MgZnSe2 (P3m1), +2% biaxial strain in the (0001) plane by PBEsol+D3 -> conduction-band effective mass 0.13 m_e